Simulation summary

crystal  symmetry  method  remark  result
TiWO4  Cmmm  PET-MAD-S 1.6 (machine-learned potential)  -  unit cell volume (12 atoms) 129.4 Å³
ordered Mg₀.₅Zn₀.₅O  R3m  PBEsol+D3(BJ)  -  unit cell volume (hexagonal axes, 12 atoms) 139.5 Å³; volume per atom 11.63 Å³
huanzalaite (magnesium wolframate)  -  r2SCAN  -  unit cell volume 131.1 Å³; number of atoms in the cell 12
ordered Cd₀.₅Hg₀.₅S  R3m  PBEsol  -  unit cell volume (hexagonal axes) 300.3 Å³; number of atoms in the cell 12
Na₂SnI₃Cl  Amm2  r2SCAN  -  unit cell volume 504.4 Å³; number of formula units Z 2; volume per atom 36.03 Å³
YZr  P6̄m2  PBE  -  unit cell volume (Z = 1) 54.49 Å³; volume per atom 27.24 Å³
TaRhCoCu  F4̄3m  r2SCAN-L  -  unit cell volume (16 atoms) 215.7 Å³
MoO₃·H₂O  P1  r2SCAN+rVV10  -  unit cell volume 76.16 Å³; number of atoms in the cell 7; volume per atom 10.88 Å³
CsAlC₂S₆  R3̄  PET-OMat-S (machine-learned potential)  -  unit cell volume (hexagonal axes) 750.1 Å³; number of formula units Z 3; volume per atom 25.00 Å³
Sn₃Be₃Se₄Te₂  P3m1  r2SCAN  -  unit cell volume (Z = 1) 347.2 Å³
MnAlSi2  Pmma  r2SCAN  -  unit cell volume (16 atoms) 226.9 Å³; volume per atom 14.18 Å³
ZrMo3  Pm-3n  r2SCAN  -  unit cell volume (8 atoms) 138.8 Å³; volume per atom 17.35 Å³
KSc₂CrF₁₀  Pmma  PBE+U  -  unit cell volume 393.7 Å³; number of formula units Z 2; volume per atom 14.06 Å³
CsHg₂GaSe₄  I222  PBEsol  -  unit cell volume 501.6 Å³; number of formula units Z 2; volume per atom 31.35 Å³
Cs₂ZnGe₃Se₈  P2₁2₁2₁  revTPSS  -  unit cell volume (56 atoms) 1821 Å³
orthorhombic zinc silicon nitride  -  revPBE+D3(BJ)  -  unit cell volume (16 atoms) 164.0 Å³; volume per atom 10.25 Å³
samarium oxymolybdate  C2/c  HSE06  -  unit cell volume (Z = 8) 974.2 Å³
Mg₂InBi₅  I4/mmm  HSE06  -  unit cell volume (Z = 2) 456.6 Å³; volume per atom 28.54 Å³
Ti₂NbPd  Fm3̄m  optB86b-vdW  -  unit cell volume (Z = 4) 254.0 Å³; volume per atom 15.88 Å³
cubic Ca₃AsN  -  r2SCAN  -  unit cell volume 106.2 Å³; number of formula units Z 1; volume per atom 21.24 Å³
Mg₂Ir₂Al  Immm  r2SCAN  -  unit cell volume (10 atoms) 168.0 Å³; volume per atom 16.80 Å³
La₂Ni₃Pd₄  Fmmm  MACE-MPA-0 (machine-learned potential)  -  unit cell volume (Z = 4) 631.1 Å³
RuRh₃Al₄  Pmmm  TPSS  -  unit cell volume 106.5 Å³; number of atoms in the cell 8
LaZr₂Ir₂  I4/mmm  MS2  -  unit cell volume 224.0 Å³; number of formula units Z 2
Ti₂VCN₂  P3̄m1  PBE  doubtful  unit cell volume (Z = 1) 56.85 Å³
Ge₂VI₆  C2/m  r2SCAN+U+rVV10  -  unit cell volume 625.9 Å³; number of formula units Z 2
La₈AgGa₁₅O₃₆  P2  r2SCANh  -  unit cell volume 789.6 Å³; number of formula units Z 1; volume per atom 13.16 Å³
MgHgS2  Cm  PBEsol  -  unit cell volume 382.4 Å³; number of atoms in the cell 16
bcc elemental potassium  -  PBE+D4  -  unit cell volume 140.9 Å³; number of atoms in the cell 2; volume per atom 70.47 Å³
magnesium gallium selenide  I4̄  r2SCAN+rVV10  -  unit cell volume 351.3 Å³; number of formula units Z 2
Sr₃Hf₂VO₉  C2/m  r2SCAN+U  -  unit cell volume (30 atoms) 392.1 Å³; volume per atom 13.07 Å³
In₃Al₃AsSb₅  P3m1  PET-MAD-S 1.6 (machine-learned potential)  -  unit cell volume 372.0 Å³; number of formula units Z 1